DFT results

compound; space group; functional; result
Nb2VFe; P4/mmm, no. 123; DFT (r2SCAN); "energy above hull 104 meV/atom; cohesive energy 5.51 eV/atom; states at Fermi level 0.88 per eV per atom; unenhanced Sommerfeld coefficient 8.32 mJ/(mol K²); density 8.12 g/cm³"
MgPt4Cu3; Pmma, no. 51; DFT (r2SCAN); "energy above hull 56 meV/atom; cohesive energy 4.85 eV/atom; states at Fermi level 0.41 per eV per atom; unenhanced Sommerfeld coefficient 7.76 mJ/(mol K²); density 14.87 g/cm³; formation energy with spin-orbit coupling -0.311 eV/atom"
Pt2Cu3Au2; C2/m, no. 12; DFT (r2SCAN); "energy above hull 68 meV/atom; cohesive energy 4.33 eV/atom; states at Fermi level 0.36 per eV per atom; unenhanced Sommerfeld coefficient 6.02 mJ/(mol K²); density 16.01 g/cm³; formation energy with spin-orbit coupling -0.061 eV/atom"
Gd3Pt5; P-62m, no. 189; DFT (r2SCAN); "energy above hull 0.0 meV/atom; cohesive energy 6.27 eV/atom; states at Fermi level 0.37 per eV per atom; unenhanced Sommerfeld coefficient 6.88 mJ/(mol K²); density 14.58 g/cm³; formation energy with spin-orbit coupling -1.168 eV/atom"
Ca3Ni4Ga7; C2/m, no. 12; DFT (r2SCAN); "energy above hull 87 meV/atom; cohesive energy 3.64 eV/atom; states at Fermi level 0.43 per eV per atom; unenhanced Sommerfeld coefficient 14.1 mJ/(mol K²); density 5.97 g/cm³"
SrRuGa6; P4/mmm, no. 123; DFT (r2SCAN); "energy above hull 116 meV/atom; cohesive energy 3.49 eV/atom; states at Fermi level 0.40 per eV per atom; unenhanced Sommerfeld coefficient 7.52 mJ/(mol K²); density 6.55 g/cm³"
Sb3TeSe6; P21/m, no. 11; r2SCAN+rVV10; "energy above hull 80 meV/atom; cohesive energy 2.85 eV/atom; states at Fermi level 0.09 per eV per atom; unenhanced Sommerfeld coefficient 2.0 mJ/(mol K²); density 5.45 g/cm³; formation energy with spin-orbit coupling -0.134 eV/atom"
YZr2Co2; I4/mmm, no. 139; DFT (r2SCAN); "energy above hull 156 meV/atom; cohesive energy 5.09 eV/atom; states at Fermi level 0.55 per eV per atom; unenhanced Sommerfeld coefficient 6.45 mJ/(mol K²); density 6.60 g/cm³"
SrNiZnGe2; I-4m2, no. 119; DFT (r2SCAN); "energy above hull 36 meV/atom; cohesive energy 3.58 eV/atom; states at Fermi level 0.39 per eV per atom; unenhanced Sommerfeld coefficient 4.65 mJ/(mol K²); density 6.39 g/cm³"
Hf3RhC; Cmcm, no. 63; DFT (r2SCAN); "energy above hull 34 meV/atom; cohesive energy 7.24 eV/atom; states at Fermi level 0.91 per eV per atom; unenhanced Sommerfeld coefficient 10.75 mJ/(mol K²); density 12.94 g/cm³; formation energy with spin-orbit coupling -0.816 eV/atom"
CaLa2SbN; P4/mmm; r2SCAN+rVV10; "energy above hull 70 meV/atom; cohesive energy 4.90 eV/atom; states at Fermi level 0.62 per eV per atom; unenhanced Sommerfeld coefficient 7.30 mJ/(mol K²); density 6.05 g/cm³; formation energy with spin-orbit coupling -1.242 eV/atom"
Sc2Mn4Co3C3; C2/c, no. 15; DFT (r2SCAN); "energy above hull 124 meV/atom; cohesive energy 5.06 eV/atom; states at Fermi level 0.29 per eV per atom; unenhanced Sommerfeld coefficient 8.0 mJ/(mol K²); density 6.29 g/cm³"